First-principles data

U_Tm in O12Tm6U in R-3 was studied in DD-RSH-CAM (remark: 4f levels left out), where its (3+/2+) triple donor level above the valence band equals 1.40 eV and its (3+/2+) triple donor level below the conduction band equals 3.90 eV. AgCaSb in Pnma (+1% (001) biaxial strain) was studied in PET-OMAD-S (machine-learned potential), where its E_strain equals 1.171 meV/atom and its half-trace of the in-plane stress tensor (compression negative) equals 0.757 GPa.